Simulation summary

With r2SCAN+rVV10, we obtain for C22H24CoN4O8 in P-1 a shortest H–O distance of 0.97 Å, a shortest H–C distance of 1.08 Å, a shortest C–O distance of 1.25 Å, a shortest N–C distance of 1.31 Å and a shortest N–Co distance of 2.10 Å.